Calculated properties

Formula, Symmetry, Functional, Result
ZnBAlS4, I-4, DFT (LDA), cell volume V (Z = 2) 249.0 Å³
WSi2C3, P3m1, DFT (PBEsol), cell volume (6 atoms) 66.69 Å³
CsLiCdTe2, I-4m2, DFT (PBEsol), unit-cell volume (10 atoms) 325.7 Å³; volume per atom 32.57 Å³
Mn2OF5, Pc, PBE+U, unit cell volume 203.0 Å³; number of formula units Z 2